[HSE] Sc4Ru2PdGa (R-3m), point defect Ir_{Ru}, 1 of 8 replaced: D(E) averaged from about 0.4 eV below to about 0.4 eV above EF = 0.346 states/eV per atom
[r²SCAN] FeSc2S4 (Fd-3m): ⟨V_Bader⟩(Fe) = 13.8 Å3, ⟨V_Bader⟩(Sc) = 10.0 Å3, ⟨V_Bader⟩(S) = 27.7 Å3
[Eliashberg theory (on r2SCAN's linear response, with PBEsol's spin-orbit correction)] Ba4Au3Ga (Pmm2): r2SCAN electronic specific heat coefficient γ, including any spin-orbit correction = 16.13 mJ/(mol K²), superconducting transition temperature from anisotropic Eliashberg theory in r2SCAN, including any correction for spin-orbit coupling = 0.2 K, λ = 0.43, Tc (iso. Eliashberg, r2SCAN, incl. any SOC correction) = 0.2 K, London magnetic penetration depth of the defect-free crystal (r2SCAN plus any SOC correction) = 84 nm, ξ_clean (r²SCAN, incl. spin-orbit coupling correction, if any) = 1989 nm
[r²SCAN] ScTiGe4 (Amm2): absorptive part of the interband relative permittivity at 3 eV = 20, absorptive part of the interband relative permittivity at 5 eV = 13
[r²SCAN] KScSeTe (R3m): relative permittivity εr (electronic contribution, averaged over directions) = 6.626, zero-frequency electronic refractive index (directional average) = 2.574
[r²SCAN] TlMnAs3S6 (P31c): E_f = -0.40 eV atom⁻¹
[r²SCAN] Zr8C2N3 (001) surface (C2/m): work function φ = 3.74 eV
[r2SCAN+rVV10 with HSE06 band edges] BaSe3 (P-421m), F on Se's site, site 4e at 0.19 0.69 0.48: zero-phonon line for electron capture in charge state 0 = 1.19 eV, lattice relaxation energy for electron capture by the 0 charge state = 0.34 eV, mean phonon energy ħω for electron capture at q = 0 = 19 meV, lower-bound Huang-Rhys factor for capture of an electron by the defect with charge 0 = 18.3, classical ΔEb for nonradiative electron capture at charge 0 = 0.53 eV, PL peak position for radiative electron capture by the 0 charge state = 0.85 eV
[r²SCAN] Y2PdIn3 (Pmm2): DOS at the Fermi level = 0.52 per eV per atom
[r2SCAN+rVV10] ZrSnSe4 (C2/m): cell volume per atom = 26.2 Å3/atom
[r²SCAN] EuLuSi4N7 (P6_3mc): Js = 0.54 T
[r²SCAN] Bi(SeO3)Cl (Pnma): zz component of the Bi electric-field-gradient tensor in its principal axis system = -20.4 ×10²¹ V/m², ηQ(Bi) = 0.22, abs(CQ) for Bi = 209 MHz, frequency of the uppermost Bi NQR line = 34.6 MHz, zz component of the Se electric-field-gradient tensor in its principal axis system = -35.3 ×10²¹ V/m², ηQ(Se) = 0.12
[r²SCAN] NbBO4 (I4_1/amd), absolute temperature 600 K: frequency at which the normalised accumulated lattice thermal conductivity for 100 nm crystallites reaches 50% = 149 cm⁻¹, frequency at which the normalised accumulated lattice thermal conductivity for 100 nm crystallites reaches 90% = 382 cm⁻¹
[HSE] In3BiPt (Cm): D(E) averaged from about 0.4 eV below to about 0.4 eV above EF = 0.376 states/eV per atom
[r²SCAN] YTiTaIr2 (I-4m2): shear modulus = 53.4 GPa, E = 145 GPa, Poisson ratio (ν) = 0.36, mass density = 11.8 g/cm3, bulk modulus under hydrostatic loading = 171 GPa, Ranganathan–Ostoja-Starzewski anisotropy index = 0.12
[r2SCAN+D4] HgSb2 (I4_122): magnetic moment = 0.00 Bohr magnetons per atom
[r²SCAN] CaPtPb2O6 (Cmmm), +4.5% [100] uniaxial strain: energy difference ΔE with respect to the unstrained lattice = 15.19 meV atom⁻¹, uniaxial stress (tension positive) = 7.676 GPa
[r2SCAN and r2SCAN+rVV10] CaSn3S4 (Pm) (remark: signs depend on the cell's orientation): r23 Pockels coefficient = -2.98 pm/V, r31 Pockels coefficient = -2.04 pm/V, r13 Pockels coefficient = 0.85 pm/V, r42 Pockels coefficient = -0.07 pm/V
[r²SCAN] HfZr5Rh6 (C2/m): intraband plasma frequency = 3.63 eV, root-mean-square Fermi velocity = 4.78 ×10⁵ m/s, ρ0 × λ = 18.8 ×10⁻¹⁶ Ω m², minimum plasma frequency = 2.47 eV, largest intraband plasma frequency = 4.34 eV, resistivity scaling figure of merit ρλ for the best axis = 13.0 ×10⁻¹⁶ Ω m²
[r2SCAN+SOC] Zr2TiNi4Sb4 (I-42m) (remark: The undoped crystal's own electrons and holes change the coefficient by 10 μV/K or more up to 10¹⁸ per cm³ at 600 K and up to 10¹⁹ at 900 K, and the second set's often at heavier doping and lower temperature too. Those values, of which some even have their sign reversed, hang on the gap, and on giving electrons and holes the same relaxation time. HSE06 gives these bands a gap of 0.69 eV): Seebeck coefficient at zero doping and 300 K with 1/τ(E) ∝ DOS(E) = 142 μV K⁻¹, Seebeck coefficient at zero doping and 600 K with 1/τ(E) ∝ DOS(E) = 108 μV K⁻¹, Seebeck coefficient at zero doping and 900 K with 1/τ(E) ∝ DOS(E) = 14 μV K⁻¹
[r2SCAN+U] YMn2O5 (Pbam): bulk modulus divided by modulus of rigidity = 1.94, vl = 7.49 km s⁻¹, transverse speed of sound = 4.14 km s⁻¹, average sound speed v_avg = 4.61 km s⁻¹, Debye temperature θD = 618 K, minimum lattice contribution to the thermal conductivity = 1.8 W/m-K
[r2SCAN+rVV10] a-Nb0.39La0.37Ti0.24O2.01 (remark: a learned potential made the glass): ρ = 5.185 g/cm3, E = 84.8 GPa, average cation coordination number = 6.34, average bond length = 2.199 angstrom, formation energy = -3.35 eV atom⁻¹
[r²SCAN] TiTaB2 (Amm2): ρa(300 K) = 6.6 μΩ-cm, resistivity ρb at T = 300 K = 19 μΩ-cm, resistivity ρc at T = 300 K = 20 μΩ-cm
[r²SCAN] AlSiCN (P3m1): mass density = 3.25 g/cm3, E_compound − E_competing phases = 40 meV atom⁻¹, cohesive energy (E_coh) = 6.09 eV atom⁻¹